Simulation summary

[r²SCAN+U] triclinic CrFeSr2O6 (space group P1, no. 1): net spin moment = 0.00 μB/atom
[DFT-r2SCAN] ScZr2In (space group I4/mmm): net spin moment = 0.00 μB/atom
[r²SCAN+rVV10] Cs6Te2S (space group I4/mmm): net spin moment = 0.00 μB/atom
[DFT-r2SCAN] Ti2VCoZnSi (space group Cmcm): net spin moment = 0.00 μB/atom
[DFT-r2SCAN] monoclinic Ta2InBiY2O12 (space group P2/c, no. 13): net spin moment = 0.00 μB/atom
[r²SCAN+U] Mg2MnO4 (space group Cmmm): net spin moment = 0.00 μB/atom
[DFT-r2SCAN] hexagonal ZnCoSc (space group P-62m, no. 189): net spin moment = 0.09 μB/atom
[PBE+D3] Ho-211 (CuHo2BaO5) (remark: in its own antiferromagnetic order; 4f moments left out): net spin moment = 0.00 μB/atom